{"compound": "rhombohedral HfZrTa2N4", "space_group": "No. 160", "method": "r2SCAN", "conventional cell volume (hexagonal axes) [Å³]": 268.8, "number of formula units Z": 3, "volume per atom [Å³]": 11.20}
{"compound": "orthorhombic ordered GaSe0.2S0.8", "space_group": "No. 71", "method": "HSE06", "conventional cell volume [Å³]": 367.6, "number of atoms in the cell": 20, "volume per atom [Å³]": 18.38}
{"compound": "12H-CdI2", "space_group": "No. 164", "method": "HSE06+D3", "conventional cell volume (Z = 6) [Å³]": 670.1}
{"compound": "In6MoO12", "space_group": "R-3", "method": "PBEsol+U", "conventional cell volume (hexagonal axes, Z = 3) [Å³]": 703.4}
{"compound": "Cs4TlF5", "space_group": "I4", "method": "PBEsol", "conventional cell volume [Å³]": 507.9, "number of formula units Z": 2}
{"compound": "orthorhombic TaSnSb", "space_group": "No. 70", "method": "r2SCAN", "conventional cell volume (48 atoms) [Å³]": 1059}
{"compound": "Na4Ag3AuTe2Se2", "space_group": "Fmm2", "method": "PET-MAD-S 1.6 (machine-learned potential)", "conventional cell volume (48 atoms) [Å³]": 1139, "volume per atom [Å³]": 23.73}
{"compound": "tetragonal Zr2Si", "space_group": "No. 140", "method": "PBE", "conventional cell volume (Z = 4) [Å³]": 233.2, "volume per atom [Å³]": 19.43}
{"compound": "monoclinic LiCuAsP3", "space_group": "No. 7", "method": "r²SCAN+rVV10", "conventional cell volume [Å³]": 209.4, "number of atoms in the cell": 12}
{"compound": "tetragonal MgSn5O6", "space_group": "No. 99", "method": "r²SCAN+D3(BJ)", "conventional cell volume (12 atoms) [Å³]": 207.6}
{"compound": "MgTiO3", "space_group": "R3m", "method": "rigid-ion Morse (force field)", "conventional cell volume (hexagonal axes, 15 atoms) [Å³]": 171.1}
{"compound": "monoclinic Nb4CN2", "space_group": "No. 10", "method": "r2SCAN", "conventional cell volume (7 atoms) [Å³]": 84.91, "volume per atom [Å³]": 12.13}